DFT results

crystal, space group, functional, result
Ac4Te5S, "P21/m, #11", r²SCAN+rVV10, unit-cell volume 714.2 Å³; number of formula units Z 2
Zr6Pd2Au, "I4/mmm, #139", r²SCAN, unit-cell volume (Z = 2) 367.0 Å³